Crystal, Space group, Case, expt., Theory, Remark, Result
lonsdaleite Si, -, 4 GPa, Si (phase not stated) at ambient pressure: hole mass = 0.16 m_e (lowest hole mass), GGA-PBEsol, doubtful: the gap is so narrow that the bands may be inverted, hole mass (harmonic mean over directions) 0.272 m_e
Pb2ZrTiO6, Pmm2, -1% biaxial strain in the (001) plane, -, r²SCAN, doubtful, hole mass (harmonic mean over directions) 0.547 m_e
YSc2In2N5, "R3m, rhombohedral", -, -, r²SCAN, -, hole mass (harmonic mean over directions) 0.431 m_e
zinc-blende ZnS, F-43m, -, "hole mass = 0.59 m_e (zincblende, 300 K), shear modulus = 31.5 GPa (cubic), Young's modulus = 75 GPa (zincblende), C11 = 104.6 GPa (zincblende, 300 K), C12 = 62.7 GPa (zinc blende)", GGA-PBEsol, -, hole mass (harmonic mean over directions) 0.355 m_e; shear modulus (Hill average) 34.53 GPa; Young's modulus (Hill average) 90.55 GPa; elastic constant C11 107.8 GPa; elastic constant C12 66.02 GPa
marcasite FeS2, Pnnm, at 5 GPa, -, GGA-PBEsol, -, hole mass (harmonic mean over directions) 0.703 m_e
KLaTi2O6, "Pmm2, orthorhombic", -, -, GGA-PBE, doubtful, hole mass (harmonic mean over directions) 1.400 m_e
ZrSiO4, "P2_1, monoclinic", -, -, PW91, -, hole mass (harmonic mean over directions) 1.742 m_e
beta-cristobalite SiO2, "I-42d, tetragonal", uniaxially strained by -2% along [001], -, WC, -, hole mass (harmonic mean over directions) 3.134 m_e
B3PSb2, P3m1, -1% biaxial strain in the (0001) plane, -, DFT-LDA, -, hole mass (harmonic mean over directions) 0.246 m_e
Na2Sb2Te3Se, "Pm, monoclinic", -, -, GGA-PBEsol, doubtful, hole mass (harmonic mean over directions) 0.506 m_e
HgGa2Te4, "I-4, tetragonal", -, -, DFT-LDA, -, hole mass (harmonic mean over directions) 0.139 m_e
HfZrSi2O8, I-4m2, -0.8% biaxial strain in the (001) plane, -, GGA-PBE, doubtful, hole mass (harmonic mean over directions) 2.268 m_e